Computed values

- glassy Mg-doped SiO₂ (10 cation % Mg): r2SCAN with HSE06's shift (remark: a learned potential made the glass) computed Tauc gap energy ET 7.214 eV, refractive index at a wavelength of 633 nm 1.493
- Sr₂CeYCu₂RuO₁₀ (I4mm): HSE06 computed band gap 0.9 eV
- Ca2MgO3 (P-3m1), Co on Mg's site: r2SCAN with HSE06 band edges number of unpaired electrons (q = +2) 1, number of unpaired electrons (q = 0) 3, number of unpaired electrons (q = -1) 2
- W/InGaP₂(110) stack: r2SCAN with HSE06 band edges (remark: this method failed a lab check: a barrier's change between two contacts on one III–V crystal; this method failed a lab check: a barrier's change between two nitrides or other such compounds on Si or Ge) n-SBH 0.682 eV, p-SBH 1.05 eV